Calculated properties

Q: What does r2SCAN give for Al3PtY2 (space group R-3m)?
A: The permittivity at 633 nm (ε1) is -7.4 and the permittivity at 633 nm (ε2) is 17.

Q: What does r2SCAN give for La7Ni3 (space group P63mc)?
A: The permittivity at 633 nm (ε1) is -9.1 and the permittivity at 633 nm (ε2) is 21.

Q: What does r2SCAN give for Hf2MnNb (space group P4/mmm)?
A: The permittivity at 633 nm (ε1) is -6.4 and the permittivity at 633 nm (ε2) is 15.

Q: What does r2SCAN give for Au2Ga2Y (space group I4/mmm)?
A: The permittivity at 633 nm (ε1) is -6.6 and the permittivity at 633 nm (ε2) is 12.

Task: estimate the r2SCAN result for Ga4Ir5W (space group P4/mmm).
Answer: permittivity at 633 nm (ε1) -1.4 and permittivity at 633 nm (ε2) 17

Task: estimate the r2SCAN result for B31 MnP.
Answer: permittivity at 633 nm (ε1) 7.2 and permittivity at 633 nm (ε2) 20

Task: estimate the r2SCAN result for L12 InZr3.
Answer: permittivity at 633 nm (ε1) -1.4 and permittivity at 633 nm (ε2) 21

Q: What does r2SCAN give for FeNbP (space group Pnma)?
A: The permittivity at 633 nm (ε1) is 6.9 and the permittivity at 633 nm (ε2) is 31.

Task: estimate the r2SCAN result for Ca2MgPd2 (space group Immm).
Answer: permittivity at 633 nm (ε1) -7.4 and permittivity at 633 nm (ε2) 8.6

Q: What does r2SCAN give for GaNiPtSc (space group P-3m1)?
A: The permittivity at 633 nm (ε1) is -4.5 and the permittivity at 633 nm (ε2) is 18.

Task: estimate the r2SCAN result for SiSr4Zn3 (space group Pmm2).
Answer: permittivity at 633 nm (ε1) -4.2 and permittivity at 633 nm (ε2) 8.7

Task: estimate the r²SCAN+rVV10 result for Sc5SnTe5 (space group C2/m).
Answer: permittivity at 633 nm (ε1) 8.7 and permittivity at 633 nm (ε2) 10

Task: estimate the r2SCAN result for GaPd6Sn2 (space group P-62m).
Answer: permittivity at 633 nm (ε1) 7.0 and permittivity at 633 nm (ε2) 22

Q: What does r2SCAN give for Sc3AuC (space group Pm-3m)?
A: The permittivity at 633 nm (ε1) is 6.3 and the permittivity at 633 nm (ε2) is 12.

Task: estimate the r2SCAN result for Ga9Ho3Pt2 (space group Immm).
Answer: permittivity at 633 nm (ε1) 3.9 and permittivity at 633 nm (ε2) 25

Q: What does r2SCAN give for Ag8Al2Zn (space group C2/m)?
A: The permittivity at 633 nm (ε1) is -14 and the permittivity at 633 nm (ε2) is 8.6.

Q: What does r2SCAN give for Mg4Au2In5 (space group P2/m)?
A: The permittivity at 633 nm (ε1) is -30 and the permittivity at 633 nm (ε2) is 17.

Q: What does r2SCAN give for SrCaPd2 (space group Fm-3m)?
A: The permittivity at 633 nm (ε1) is -11 and the permittivity at 633 nm (ε2) is 11.

Task: estimate the r²SCAN+rVV10 result for Ba2SrPd (space group Immm).
Answer: permittivity at 633 nm (ε1) -3.8 and permittivity at 633 nm (ε2) 8.6

Q: What does r2SCAN give for Sc2GaSn (space group P21/m)?
A: The permittivity at 633 nm (ε1) is 4.3 and the permittivity at 633 nm (ε2) is 16.

Task: estimate the r2SCAN result for Ga2IrRu (space group P4/mmm).
Answer: permittivity at 633 nm (ε1) 2.7 and permittivity at 633 nm (ε2) 11

Q: What does r2SCAN give for Pd6AgAl (space group P4/mmm)?
A: The permittivity at 633 nm (ε1) is -9.2 and the permittivity at 633 nm (ε2) is 18.

Task: estimate the r2SCAN result for Hf4S (space group P2/c).
Answer: permittivity at 633 nm (ε1) 5.1 and permittivity at 633 nm (ε2) 24

Task: estimate the r2SCAN result for AuInSn (space group F-43m).
Answer: permittivity at 633 nm (ε1) -21 and permittivity at 633 nm (ε2) 39